Computed values

Q: What does r2SCAN+U give for AgTiO2 [C2/m] (remark: the magnetic order is undecided)?
A: The total magnetic moment is 0.03 μB per formula unit.

Task: estimate the PBE result for α-ThSiO4.
Answer: total magnetic moment 0.00 μB per formula unit